Computed values

WPr3O6Cl3 in P63/m by DFT-r2SCAN => conduction-band density-of-states effective mass 8.6 m_e, CB effective density of states at room temperature 6.3e+20 cm⁻³, energy of the next conduction band above the lowest one 0.00 eV, mh 2.2 m_e, valence-band density-of-states effective mass 6.5 m_e, valence band effective density of states Nv at room temperature 4.1e+20 cm⁻³
(NH3)2·H2O in P21/c by r2SCAN+rVV10 => conduction-band density-of-states effective mass 0.50 m_e, CB effective density of states at room temperature 8.9e+18 cm⁻³, energy of the next conduction band above the lowest one 2.12 eV, mh 4.1 m_e, valence-band density-of-states effective mass 8.7 m_e, valence band effective density of states Nv at room temperature 6.5e+20 cm⁻³
Ti3Cs45O28 in R3 by r2SCAN+U => ΔEf -1.44 eV per atom
RuFeTcSi in F-43m by DFT-r2SCAN => largest atomic magnetic moment 2.92 μ_B, spontaneous magnetization 0.00 T, unsigned degree of spin polarisation at EF 0.00 %, magnetic energy difference ΔE = E_other − EFM (lowest-energy other order) -22 meV per magnetic atom
VClBr3 in Pmn21, under an applied pressure of 3 GPa by rVV10 => softest optical mode frequency at q = 0 (negative if unstable) 39.49 cm⁻¹
Bi2Se3(101) slab in P21/m, top layer Bi2Se3, then Bi2Se3, from the bulk band edges by r2SCAN+rVV10 => surface IP 5.47 eV
VKCs2Br6 in Fm-3m by r2SCAN+U+rVV10 => energy above the convex hull 20 meV atom⁻¹, calculated density 3.96 g/cm^3
Hf3Zr2CN4 in I4mm by HISS => calculated bandgap energy 0.00 eV